DFT results

Q: What does DFT-PBE give for In3P2As (Imm2)?
A: The conventional cell volume (12 atoms) is 332.0 Å³ and the volume per atom is 27.66 Å³.

Task: estimate the SevenNet-0 (machine-learned potential) result for B2 NiAl (Pm-3m).
Answer: conventional cell volume (Z = 1) 24.04 Å³

Task: estimate the rev-vdW-DF2 result for PtTeCl2 (C2/m).
Answer: conventional cell volume (Z = 4) 455.0 Å³

Q: What does SevenNet-0 (machine-learned potential) give for AlNi2Nd2 (Immm)?
A: The conventional cell volume is 202.8 Å³ and the number of atoms in the cell is 10.

Q: What does rigid-ion Morse (force field) give for SnZrO4 (C2/m)?
A: The conventional cell volume is 348.6 Å³ and the number of formula units Z is 4.

Q: What does BLYP give for RhLuF6 (R-3)?
A: The conventional cell volume (hexagonal axes) is 371.5 Å³ and the number of formula units Z is 3.

Task: estimate the DFT-r2SCAN result for Ti2RhN (R-3m).
Answer: conventional cell volume (hexagonal axes) 147.6 Å³, number of formula units Z 3 and volume per atom 12.30 Å³

Q: What does DFT-r2SCAN give for CdMnLa2As2O2 (P-4m2)?
A: The conventional cell volume (8 atoms) is 160.9 Å³.

Task: estimate the DFT-r2SCAN result for Ta4Ba5S15 (C2/c).
Answer: conventional cell volume (96 atoms) 2386 Å³

Q: What does DFT-r2SCAN give for AlLa2N3 (Pnma)?
A: The conventional cell volume is 361.7 Å³, the number of atoms in the cell is 24 and the volume per atom is 15.07 Å³.

Task: estimate the DFT-PBEsol result for ramsdellite TiO2 (Pnma).
Answer: conventional cell volume 135.6 Å³ and number of formula units Z 4

Task: estimate the DFT (LDA) result for HgSnS2 (R3m).
Answer: conventional cell volume (hexagonal axes) 293.3 Å³ and number of atoms in the cell 12

Task: estimate the HSE06+D3 result for wurtzite BeTe (P6_3mc).
Answer: conventional cell volume 85.04 Å³ and number of formula units Z 2

Q: What does r2SCAN+rVV10 give for In2Te5 (Cmc21)?
A: The conventional cell volume (28 atoms) is 985.7 Å³.

Task: estimate the r2SCANh result for Ga16As15I (P3m1).
Answer: conventional cell volume (Z = 1) 744.6 Å³ and volume per atom 23.27 Å³

Q: What does r2SCAN+U give for Ni2ZnO4 (I4_1/a)?
A: The conventional cell volume is 275.2 Å³, the number of formula units Z is 4 and the volume per atom is 9.830 Å³.

Q: What does optB88-vdW give for AlB2N3 (Fmm2)?
A: The conventional cell volume is 242.7 Å³ and the number of formula units Z is 4.

Q: What does DFT-r2SCAN give for Ga3In5Cd4S16 (R-3m)?
A: The conventional cell volume (hexagonal axes) is 1856 Å³ and the number of formula units Z is 3.

Q: What does DFT-HSE06 give for GaSiP (P21)?
A: The conventional cell volume (6 atoms) is 131.2 Å³.

Q: What does DFT-PBEsol give for Co5Ni2RhRu2 (R-3m)?
A: The conventional cell volume (hexagonal axes) is 345.6 Å³ and the number of formula units Z is 3.

Task: estimate the MACE-MPA-0 (machine-learned potential) result for CdZnRuTi3 (I4/mmm).
Answer: conventional cell volume (24 atoms) 392.1 Å³

Task: estimate the r2SCAN+SOC result for InTa3 (Cmmm).
Answer: conventional cell volume (Z = 2) 150.5 Å³

Q: What does DFT-PBEsol give for fcc Sc?
A: The conventional cell volume is 94.39 Å³ and the number of atoms in the cell is 4.

Q: What does PET-OMat-S (machine-learned potential) give for NiIn3 (C2/m)?
A: The conventional cell volume is 178.0 Å³ and the number of formula units Z is 2.